Calculated properties

chalcopyrite ZnGeAs2 (I-42d, no. 122)
functional: MACE-MPA-0 (machine-learned potential)
cell volume (16 atoms): 375.3 Å³

NiF3 (R-3, no. 148)
functional: PBE+U
cell volume (hexagonal axes, 24 atoms): 281.5 Å³

Au2SrO2 (I4_1/amd, no. 141)
functional: r2SCAN
cell volume: 350.4 Å³
number of formula units Z: 4
volume per atom: 17.52 Å³

CdBaS2 (R-3m, no. 166)
functional: r2SCAN
cell volume (hexagonal axes, 12 atoms): 311.2 Å³

B33 ZrNi (Cmcm)
functional: PET-OMat-S (machine-learned potential)
cell volume: 133.5 Å³
number of atoms in the cell: 8
volume per atom: 16.69 Å³

Al2NiIr2MnSc2 (P-4m2, no. 115)
functional: PBEsol
cell volume (Z = 1): 114.2 Å³

CaCoTc2O6 (R3)
functional: r2SCAN+U
cell volume (hexagonal axes, 30 atoms): 337.5 Å³
volume per atom: 11.25 Å³

PdZnO3 (R-3, no. 148)
functional: r2SCAN+rVV10
cell volume (hexagonal axes): 314.4 Å³
number of atoms in the cell: 30
volume per atom: 10.48 Å³